formula, symmetry, theory, result
monoclinic IrCl₄F₆, P2₁/c, r2SCAN+rVV10, elastic constant (C11) 24.6 GPa; elastic constant (C12) 7.9 GPa; elastic constant (C13) 10.5 GPa; elastic constant (C22) 19.7 GPa; elastic constant (C23) 4.9 GPa; elastic constant (C33) 25.0 GPa
tetragonal CuBe₂GaSe₄, I4̄2m, r²SCAN, elastic constant (C11) 113 GPa; elastic constant (C12) 55.0 GPa; elastic constant (C13) 57.1 GPa; elastic constant (C33) 116 GPa; elastic constant (C44) 55.1 GPa; elastic constant (C66) 53.8 GPa